DFT results

Within DFT (r2SCAN), wurtzite gallium nitride (at 600 kelvin) is found to have a lattice thermal conductivity (a) of 100 W/(m K), a lattice thermal conductivity (b) of 100 W/(m K) and a lattice thermal conductivity (c) of 100 W/(m K). Within DFT (r2SCAN), Zn$_2$TeS in Cm, No. 8 (at 300 kelvin) is found to have a lattice thermal conductivity (a) of 10 W/(m K), a lattice thermal conductivity (b) of 12 W/(m K) and a lattice thermal conductivity (c) of 10 W/(m K). CuZn2AlTe4 in I-42m (at 600 K) was studied in r2SCAN+rVV10, where its lattice thermal conductivity equals 5.4 W/(m K), its isotopically pure lattice thermal conductivity equals 5.5 W/(m K), its lattice thermal conductivity in 100 nm grains equals 2.8 W/(m K), its lattice thermal diffusivity equals 3.6 mm²/s, its isochoric heat capacity equals 1.48 MJ/(m³ K) and its heat capacity weighted anharmonic linewidth percent of frequency equals 3.0. Within DFT (r2SCAN), gadolinium pyrogermanate (Gd$_2$Ge$_2$O$_7$) in Fd$\bar{3}$m, No. 227 (at 600 kelvin) is found to have a lattice thermal conductivity of 3.1 W/(m K), an isotopically pure lattice thermal conductivity of 3.2 W/(m K), a lattice thermal conductivity in 100 nm grains of 2.6 W/(m K), a lattice thermal diffusivity of 0.94 mm²/s, an isochoric heat capacity of 3.36 MJ/(m³ K) and a heat capacity weighted anharmonic linewidth percent of frequency of 5.1. Within r2SCAN+rVV10, AgCuPSe$_4$ in I$\bar{4}$, No. 82 (at 300 kelvin) (remark: metallic, and in good metals electrons carry most of the heat; the lattice part leaves out scattering by electrons, so may be too high) is found to have a lattice thermal conductivity (a) of 0.83 W/(m K), a lattice thermal conductivity (b) of 0.83 W/(m K) and a lattice thermal conductivity (c) of 0.81 W/(m K). MgNi$_2$O$_3$ in Immm, No. 71 (at 600 kelvin) was studied in r2SCAN+U, where its lattice thermal conductivity (a) equals 16 W/(m K), its lattice thermal conductivity (b) equals 15 W/(m K) and its lattice thermal conductivity (c) equals 14 W/(m K). Ti3Ni4Bi4 in I-42m (at 600 K) was studied in DFT (r2SCAN), where its lattice thermal conductivity (a) equals 3.8 W/(m K), its lattice thermal conductivity (b) equals 3.8 W/(m K) and its lattice thermal conductivity (c) equals 3.5 W/(m K). Within r2SCAN+rVV10, Zr$_2$TeS$_3$ in C2/m, No. 12 (at 600 kelvin) is found to have a lattice thermal conductivity (a) of 1.1 W/(m K), a lattice thermal conductivity (b) of 4.2 W/(m K) and a lattice thermal conductivity (c) of 2.9 W/(m K). BaPdMoO$_6$ in P312, No. 149 (at 600 kelvin) was studied in DFT (r2SCAN), where its lattice thermal conductivity equals 1.9 W/(m K), its isotopically pure lattice thermal conductivity equals 1.9 W/(m K), its lattice thermal conductivity in 100 nm grains equals 1.7 W/(m K), its lattice thermal diffusivity equals 0.74 mm²/s, its isochoric heat capacity equals 2.54 MJ/(m³ K) and its heat capacity weighted anharmonic linewidth percent of frequency equals 5.3. Within DFT (r2SCAN), BaP$_8$ in P$\bar{1}$, No. 2 (at 300 kelvin) is found to have a lattice thermal conductivity (a) of 3.0 W/(m K), a lattice thermal conductivity (b) of 3.2 W/(m K) and a lattice thermal conductivity (c) of 3.7 W/(m K). Within DFT (r2SCAN), ZnTiN2 in I-42d (at 300 K) is found to have a lattice thermal conductivity of 28 W/(m K), an isotopically pure lattice thermal conductivity of 29 W/(m K), a lattice thermal conductivity in 100 nm grains of 11 W/(m K), a lattice thermal diffusivity of 11 mm²/s, an isochoric heat capacity of 2.54 MJ/(m³ K) and a heat capacity weighted anharmonic linewidth percent of frequency of 1.1. Within DFT (r2SCAN), A15 Nb$_3$Te (at 600 kelvin) (remark: metallic, and in good metals electrons carry most of the heat; by r2SCAN, their part is 22 W/(m K) at 300 K; the lattice part leaves out scattering by electrons, so may be too high) is found to have a lattice thermal conductivity of 9.8 W/(m K), an isotopically pure lattice thermal conductivity of 9.9 W/(m K), a lattice thermal conductivity in 100 nm grains of 7.9 W/(m K), a lattice thermal diffusivity of 4.4 mm²/s, an isochoric heat capacity of 2.23 MJ/(m³ K) and a heat capacity weighted anharmonic linewidth percent of frequency of 0.65. Within DFT (r2SCAN), MgGa2SnN4 in I-42m (at 300 K) is found to have a lattice thermal conductivity of 68 W/(m K), an isotopically pure lattice thermal conductivity of 76 W/(m K), a lattice thermal conductivity in 100 nm grains of 20 W/(m K), a lattice thermal diffusivity of 29 mm²/s, an isochoric heat capacity of 2.37 MJ/(m³ K) and a heat capacity weighted anharmonic linewidth percent of frequency of 0.41. Y2RhSbO7 in Imma (at 300 K) was studied in DFT (r2SCAN), where its lattice thermal conductivity (a) equals 7.5 W/(m K), its lattice thermal conductivity (b) equals 8.7 W/(m K) and its lattice thermal conductivity (c) equals 8.1 W/(m K). Within r2SCAN+rVV10, spinel Y$_2$CdS$_4$ in Fd$\bar{3}$m, No. 227 (at 300 kelvin) is found to have a lattice thermal conductivity of 5.7 W/(m K), an isotopically pure lattice thermal conductivity of 5.7 W/(m K), a lattice thermal conductivity in 100 nm grains of 2.7 W/(m K), a lattice thermal diffusivity of 3.7 mm²/s, an isochoric heat capacity of 1.52 MJ/(m³ K) and a heat capacity weighted anharmonic linewidth percent of frequency of 1.5. Within r2SCAN+U, Zr2MoO6 in P-1 (at 600 K) is found to have a lattice thermal conductivity of 8.4 W/(m K), an isotopically pure lattice thermal conductivity of 8.5 W/(m K), a lattice thermal conductivity in 100 nm grains of 6.3 W/(m K), a lattice thermal diffusivity of 2.5 mm²/s, an isochoric heat capacity of 3.37 MJ/(m³ K) and a heat capacity weighted anharmonic linewidth percent of frequency of 3.1. Within r2SCAN+rVV10, Hg$_2$As$_3$Br in C2/c, No. 15 (at 600 kelvin) is found to have a lattice thermal conductivity (a) of 0.60 W/(m K), a lattice thermal conductivity (b) of 0.48 W/(m K) and a lattice thermal conductivity (c) of 0.47 W/(m K). lanthanum iodide (LaI$_3$) in Cmcm, No. 63 (at 300 kelvin) was studied in r2SCAN+rVV10, where its lattice thermal conductivity equals 1.4 W/(m K), its isotopically pure lattice thermal conductivity equals 1.4 W/(m K), its lattice thermal conductivity in 100 nm grains equals 1.1 W/(m K), its lattice thermal diffusivity equals 1.3 mm²/s, its isochoric heat capacity equals 1.04 MJ/(m³ K) and its heat capacity weighted anharmonic linewidth percent of frequency equals 2.4. Nb$_2$Pd$_3$Se$_8$ in Pbam, No. 55 (at 300 kelvin) was studied in DFT (r2SCAN), where its lattice thermal conductivity (a) equals 2.9 W/(m K), its lattice thermal conductivity (b) equals 2.0 W/(m K) and its lattice thermal conductivity (c) equals 20 W/(m K). Within r2SCAN+U, ZnMn(CO$_3$)$_2$ in R$\bar{3}$, No. 148 (at 600 kelvin) is found to have a lattice thermal conductivity of 2.9 W/(m K), an isotopically pure lattice thermal conductivity of 2.9 W/(m K), a lattice thermal conductivity in 100 nm grains of 2.6 W/(m K), a lattice thermal diffusivity of 0.83 mm²/s, an isochoric heat capacity of 3.49 MJ/(m³ K) and a heat capacity weighted anharmonic linewidth percent of frequency of 4.3. Within DFT (r2SCAN), FeGa$_2$Se$_4$ in P$\bar{4}$2m, No. 111 (at 300 kelvin) is found to have a lattice thermal conductivity of 11 W/(m K), an isotopically pure lattice thermal conductivity of 11 W/(m K), a lattice thermal conductivity in 100 nm grains of 5.5 W/(m K), a lattice thermal diffusivity of 6.9 mm²/s, an isochoric heat capacity of 1.61 MJ/(m³ K) and a heat capacity weighted anharmonic linewidth percent of frequency of 0.62. lithium pyrophosphate (Li$_4$P$_2$O$_7$) in P$\bar{1}$, No. 2 (at 600 kelvin) was studied in DFT (r2SCAN), where its lattice thermal conductivity (a) equals 3.0 W/(m K), its lattice thermal conductivity (b) equals 2.8 W/(m K) and its lattice thermal conductivity (c) equals 3.1 W/(m K). Within r2SCAN+rVV10, La$_2$Te$_2$S in Cmc2$_1$, No. 36 (at 600 kelvin) is found to have a lattice thermal conductivity (a) of 1.1 W/(m K), a lattice thermal conductivity (b) of 0.72 W/(m K) and a lattice thermal conductivity (c) of 0.87 W/(m K). Within r2SCAN+rVV10, Y2MgSe4 in Fd-3m (at 300 K) is found to have a lattice thermal conductivity of 6.0 W/(m K), an isotopically pure lattice thermal conductivity of 6.1 W/(m K), a lattice thermal conductivity in 100 nm grains of 3.0 W/(m K), a lattice thermal diffusivity of 4.2 mm²/s, an isochoric heat capacity of 1.42 MJ/(m³ K) and a heat capacity weighted anharmonic linewidth percent of frequency of 1.1.